Simulation summary

r2SCAN predicts that tetragonal MoB has a unscreened plasma energy of free electrons of 5.55 eV, a least unscreened plasma energy over polarisations of 4.78 eV, a plasmonic quality −ε1/ε2 at 633 nm of 0.28, a sunlight absorbed by an opaque piece of 35 %, a daylight through a 10 nm film of 18 % and a width of hyperbolic range of 0.00 eV.

HSE06 fit to orders, Monte Carlo predicts that Ni3O4 (space group Cmmm, No. 65) (transition: Néel) has a Néel temperature by the fit to orders in HSE06 of 275 K.

PBEsol gives CsScCdBr6 (space group P312) a calculated smallest direct gap of 2.915 eV.

r²SCAN+rVV10 predicts that AlSiTe (space group R-3m, No. 166) has a shear modulus of 23 GPa and a Young's modulus of 55 GPa.

r2SCAN predicts that NaInS2 (space group R-3m) has a formation energy of -1.11 eV/atom.

r2SCAN gives Cu2TiSe3 (space group C2/m) a formation energy of -0.76 eV/atom.

r2SCAN gives PtLi2 (space group P6/mmm, No. 191) a states at Fermi level with spin-orbit coupling of 0.23 per eV per atom and a cohesive energy with spin-orbit coupling of 3.30 eV/atom.

HSE06 gives Zn12Cd6Se6AsTe11 (space group Cm, No. 8) a calculated widest gap near the Fermi level of 1.403 eV and a calculated gap between filled and empty levels of 0.000 eV.